tetragonal TiPt5Cd2 (P4/mmm, no. 123), spin-orbit: if heavy by Eliashberg theory (on r2SCAN's linear response, with PBEsol's spin-orbit correction) → Tc from the isotropic Eliashberg equations using r2SCAN with any SOC correction applied 0.0 K, r2SCAN superconducting critical temperature from the anisotropic Eliashberg equations with any spin–orbit coupling (SOC) correction applied 0.0 K, r2SCAN electron-phonon coupling constant λ including any spin-orbit correction 0.20, logarithmic moment ω_log of the Eliashberg spectral function at the r2SCAN level, after any spin-orbit correction 10.8 meV, Sommerfeld coefficient γ (r2SCAN, SOC-corrected where applicable) 5.99 mJ/(mol K²), λ⟨ω²⟩ 37 meV²